DFT results

CsNbRh5As2 (P4/mmm) by GGA-PBE → cell volume per atom 20.0 Å³/atom
MgPt5P (P4/mmm) by r²SCAN → ΔEf -0.64 eV atom⁻¹
(10-10) NiAs-type FeSe surface, 6.6-Å-thick slab by GGA-PBE → magnetization M 1.40 μ_B/atom
ordered Sn0.5Ge0.5Se (Pmn2_1) by LDA → calculated Eg^dir 0.745 eV
ScBe4C3 (R-3m) by the learned potential PET-MAD, at its own relaxed structure and not DFT's → volume V after geometry optimisation with a machine-learned force field 8.20 Å³/atom, MLFF-predicted E_form after MLFF relaxation -0.320 eV atom⁻¹, MLIP energy above competing phases (MLIP-relaxed structures) 73 meV/atom
GaAlSb2 (P-4m2) by PBE+D3 (remark: doubtful) → electron band mass 0.04 m₀
Tl2MoSe4 (I-42m) by r2SCAN, averaged at 300 K → average effective mass of holes 1.24 m₀
ordered W0.5Mo0.5O3 (P-1) by r2SCAN+U → cell volume per atom 13.3 Å³/atom